Computed values

formula & symmetry & method & result \\
\hline
PbSnI$_6$ & R3 & r2SCAN+D3(BJ) & unit cell volume (hexagonal axes, 24 atoms) 1015 Å³ \\
Rh$_4$Zn$_3$Al & I4/mmm & WC & cell volume V 210.6 Å³; number of atoms in the cell 16 \\
Li$_3$CuInSn$_2$ & R3m & DFT (r2SCAN) & unit cell volume (hexagonal axes, Z = 3) 415.2 Å³ \\
VW$_{23}$Rh$_{48}$ & Pm & DFT (r2SCAN) & unit cell volume (Z = 1) 1026 Å³ \\
AuPb$_2$Si$_2$ & Aea2 & SevenNet-0 (machine-learned potential) & volume of the unit cell (20 atoms) 467.9 Å³ \\
In$_5$N$_3$P$_2$ & R3m & DFT (PBEsol) & unit cell volume (hexagonal axes) 571.5 Å³; number of formula units Z 3 \\
Zr$_2$Cr$_2$Mn$_{15}$ & Cm & DFT (r2SCAN) & unit cell volume (38 atoms) 583.7 Å³ \\
Pd$_4$NiAgIn$_6$ & I4/mmm & r2SCAN+rVV10 & unit-cell volume 412.3 Å³; number of formula units Z 2 \\
CuMn$_2$(PO$_4$)$_3$ & P$\bar{1}$ & DFT (r2SCAN) & unit-cell volume 416.2 Å³; number of formula units Z 2 \\
Cs$_2$RbIrH$_6$ & Fm$\bar{3}$m & r2SCAN+D3(BJ)-ATM & cell volume V (40 atoms) 701.6 Å³ \\
MgIn$_3$Ga$_2$O$_8$ & Imm2 & DFT (r2SCAN) & conventional cell volume 344.1 Å³; number of formula units Z 2 \\
InGeSe$_3$ & R$\bar{3}$ & r2SCAN+rVV10 & conventional cell volume (hexagonal axes) 765.6 Å³; number of formula units Z 6 \\
Pd$_7$Cu$_2$ & C2/m & AM05 & unit cell volume 248.4 Å³; number of atoms in the cell 18 \\
Ba$_2$MoS$_4$ & Pnma & DFT (r2SCAN) & unit cell volume 787.6 Å³; number of atoms in the cell 28; volume per atom 28.13 Å³ \\
OsRu2Pd4 & C2/m & DFT (PBEsol) & unit-cell volume (14 atoms) 196.8 Å³ \\
Cu$_4$Ge$_3$SiO$_{12}$ & Pmm2 & r2SCAN+rVV10 & conventional cell volume 231.8 Å³; number of formula units Z 1 \\